Computed values

With an index that was given by hand, we obtain for cubic InN (gap: HSE06, wavelength: 193, period: 100, width: 30, height: 150) (remark: with an index that was given by hand) an extinction ratio of the wire-grid polariser at a wavelength of 193 nm of 40.5 dB, a WGP transmittance at 193 nm of 27 %, a film RI at 193 nm of 2.25 and an optical constant k of the film at 193 nm of 1.29.